ordered Ba0.5Sr0.5SeO3 (#148) by r2SCAN+D4 => lowest zone-centre optic mode frequency (negative when imaginary) 70.98 cm-1, average high-frequency dielectric constant 3.042, polarization-averaged long-wavelength refractive index 1.744, signed birefringence (nε − nω) -0.136
ordered BePbP1.5Sb0.5 (#5), same cell size and shape as Be2Sn2P3Sb by PET-OMat-S (machine-learned potential) => lowest zone-centre optic mode frequency (negative when imaginary) 60.77 cm-1
Mn-Co-Ga compound Mn2CoGa (#216) by HSE06 hybrid DFT (remark: doubtful: the run may have ended in a false, metastable or unconverged electronic or spin state) => lowest zone-centre optic mode frequency (negative when imaginary) 142.6 cm-1
Sn3Ge3Se2Te4 (#8), P = 4.5 GPa by rVV10 => lowest zone-centre optic mode frequency (negative when imaginary) 45.19 cm-1